Computed values

PbCu2O2 (I41/amd) was studied in r2SCAN+rVV10, where its cell volume (Z = 4) equals 294.4 Å³.